Calculated properties

* TiS5 (Cmcm): r2SCAN+rVV10 barrier to sliding 3.73 meV/Å², barrier to sliding, at the harder gap if there are two 3.73 meV/Å²
* Nb2CSe2 (P-3c1): r2SCAN+rVV10 barrier to sliding 0.19 meV/Å², barrier to sliding, at the harder gap if there are two 0.19 meV/Å²
* r-BN (R3m): r2SCAN+D4 barrier to sliding 0.84 meV/Å², barrier to sliding, at the harder gap if there are two 0.84 meV/Å²